Calculated properties

| Compound | Symmetry | Case | Theory | Remark | Result |
|---|---|---|---|---|---|
| Pb3Sn3SeS5 | Cm | +1.5% biaxial strain in the (100) plane | MACE-MPA-0 (machine-learned potential) | - | total energy per atom referenced to zero strain 1.314 meV per atom; average in-plane stress (tensile positive) 0.479 GPa |
| NiPtTe$_{10}$ | C2/m | +2% biaxial strain parallel to (001), zero out-of-plane strain | SevenNet-l3i5 (machine-learned potential) | - | total energy per atom referenced to zero strain 4.707 meV per atom; average in-plane stress (tensile positive) 1.194 GPa |
| BaSrCa$_{2}$P$_{2}$O | I4mm | uniaxial strain ε = +0.5% along [001] | PBEsol | - | total energy per atom referenced to zero strain 0.158 meV per atom; uniaxial stress (+ tensile, − compressive) 0.421 GPa |
| Sr3Ti2ZrO9 | P-3m1 | -1.2% biaxial strain in the (0001) plane | PET-OMAD-S+D3(BJ) (machine-learned potential) | - | total energy per atom referenced to zero strain 3.643 meV per atom; average in-plane stress (tensile positive) -4.013 GPa |
| In$_{4}$P$_{2}$BiSb | Pmm2 | uniaxial strain ε = -1% along [100] | r2SCAN | - | total energy per atom referenced to zero strain 0.707 meV per atom; uniaxial stress (+ tensile, − compressive) -0.716 GPa |
| ordered Ga$_{0.5}$Al$_{0.5}$N | P4/nmm | (001) in-plane biaxial strain of -0.8% | r2SCAN | - | total energy per atom referenced to zero strain 1.818 meV per atom; average in-plane stress (tensile positive) -3.781 GPa |
| chalcostibite CuSbS$_{2}$ | - | (001) in-plane biaxial strain of -0.8% | r2SCAN+D3(BJ)-ATM | - | total energy per atom referenced to zero strain 0.927 meV per atom; average in-plane stress (tensile positive) -0.909 GPa |
| epsilon-In$_{2}$S$_{3}$ | - | strained +1.5% in shear between [0001] and [1$\bar{1}$00] | r2SCAN+rVV10 | - | total energy per atom referenced to zero strain 0.358 meV per atom; tangential stress 0.346 GPa |
| ε-InSe | P$\bar{6}$m2 | uniaxial strain ε = +0.5% along [11$\bar{2}$0] | LDA | - | total energy per atom referenced to zero strain 0.120 meV per atom; uniaxial stress (+ tensile, − compressive) 0.289 GPa |
| ordered Al$_{0.25}$In$_{0.75}$Br$_{3}$ | C2 | +2.4% biaxial strain parallel to (100), zero out-of-plane strain | r2SCAN+D3(BJ) | - | total energy per atom referenced to zero strain 5.708 meV per atom; average in-plane stress (tensile positive) 1.268 GPa |
| YSH | P6$_{3}$/mmc | (11$\bar{2}$0) in-plane biaxial strain of -2% | PBEsol | - | total energy per atom referenced to zero strain 8.350 meV per atom; average in-plane stress (tensile positive) -4.744 GPa |
| IrGa$_{4}$Al | I4/mcm | (001) in-plane biaxial strain of -1.2% | PET-MAD-S 1.6 (machine-learned potential) | - | total energy per atom referenced to zero strain 3.034 meV per atom; average in-plane stress (tensile positive) -2.501 GPa |
| Fe$_{3}$Si$_{2}$ | R$\bar{3}$m | (0001) in-plane biaxial strain of -1.5% | r2SCAN | doubtful | total energy per atom referenced to zero strain 8.322 meV per atom; average in-plane stress (tensile positive) -6.875 GPa |
| Ba$_{2}$Rh$_{2}$Zn | R$\bar{3}$m | (0001) in-plane biaxial strain of -2.4% | PBEsol | doubtful: two programs disagree under PBEsol | total energy per atom referenced to zero strain 1.549 meV per atom |
| PbTe | P6$_{3}$/mmc | uniaxial strain ε = -0.8% along [11$\bar{2}$0] | MS2 | - | total energy per atom referenced to zero strain 0.230 meV per atom; uniaxial stress (+ tensile, − compressive) -0.254 GPa |
| Mo15Sn2Se19 | R-3c | -2% biaxial strain in the (0001) plane | CAM-B3LYP | - | total energy per atom referenced to zero strain 3.717 meV per atom; average in-plane stress (tensile positive) -1.300 GPa |
| LiScC | F$\bar{4}$3m | uniaxial strain ε = -2% along [111] | PBEsol | - | total energy per atom referenced to zero strain 2.040 meV per atom; uniaxial stress (+ tensile, − compressive) -2.541 GPa |
| SrCu$_{2}$O$_{2}$ | I4$_{1}$/amd | (100) in-plane biaxial strain of +1.5% | MACE-MPA-0+D3(BJ) (machine-learned potential) | - | total energy per atom referenced to zero strain 3.533 meV per atom; average in-plane stress (tensile positive) 2.509 GPa |
| ordered CdS$_{0.4}$Se$_{0.6}$ | R3m | (0001) in-plane biaxial strain of +0.5% | vdW-DF2 | - | total energy per atom referenced to zero strain 0.233 meV per atom; average in-plane stress (tensile positive) 0.362 GPa |
| Ba$_{2}$BiTaO$_{6}$ | R$\bar{3}$ | strained +2.4% in shear between [1$\bar{1}$00] and [0001] | CHGNet 0.3.0 (machine-learned potential) | - | total energy per atom referenced to zero strain 0.185 meV per atom; tangential stress 0.557 GPa |
| Na4LiI5 | R-3m | +2% biaxial strain in the (11-20) plane | SevenNet-l3i5 (machine-learned potential) | - | total energy per atom referenced to zero strain 2.238 meV per atom; average in-plane stress (tensile positive) 0.523 GPa |
| inverse Heusler Mn2CoGe | F-43m | +2.4% uniaxial strain along [110] | MACE-MPA-0 (machine-learned potential) | - | total energy per atom referenced to zero strain 4.553 meV per atom; uniaxial stress (+ tensile, − compressive) 5.114 GPa |
| Hf$_{3}$NbO$_{8}$ | Cmmm | uniaxial strain ε = -2% along [001] | MACE-MPA-0 (machine-learned potential) | - | total energy per atom referenced to zero strain 2.824 meV per atom; uniaxial stress (+ tensile, − compressive) -4.147 GPa |
| HT-TiPtGe | Pnma | +3% shear strain between [001] and [100] | MACE-MPA-0 (machine-learned potential) | - | total energy per atom referenced to zero strain 3.608 meV per atom; tangential stress 2.412 GPa |